KNCO in R3m
functional: DFT (PBEsol)
unit-cell volume (hexagonal axes, Z = 3): 236.7 Å³
volume per atom: 19.72 Å³

PdCo2 in P6_3/mmc
functional: PET-OMat-S (machine-learned potential)
unit-cell volume: 77.03 Å³
number of formula units Z: 2

hcp Gd
functional: PBE0
unit-cell volume: 69.74 Å³
number of atoms in the cell: 2

VNi4P16 in C2/c
functional: r2SCAN meta-GGA
unit-cell volume: 1198 Å³
number of formula units Z: 4
volume per atom: 14.26 Å³

LuInO3 in P6_3cm
functional: PBE0
unit-cell volume: 406.8 Å³
number of atoms in the cell: 30
volume per atom: 13.56 Å³

HfV2N3 in P-3m1
functional: PET-OMAD-S (machine-learned potential)
unit-cell volume (Z = 1): 57.03 Å³

GaAlAsSb in P3m1
functional: PBE+D3
unit-cell volume: 106.3 Å³
number of formula units Z: 1

SrMn2BiO6 in I4mm
functional: DFT (PBEsol)
unit-cell volume: 227.7 Å³
number of formula units Z: 2

Ge4C in C2/m
functional: PET-OMat-S (machine-learned potential)
unit-cell volume (20 atoms): 370.6 Å³

MoW6Al in R-3m
functional: PET-OMat-S (machine-learned potential)
unit-cell volume (hexagonal axes): 382.6 Å³
number of atoms in the cell: 24

MoRu6Co3 in P3m1
functional: DFT (PBEsol)
unit-cell volume: 127.4 Å³
number of formula units Z: 1

CsNaOsO4 in I-4
functional: WC
unit-cell volume: 319.0 Å³
number of formula units Z: 2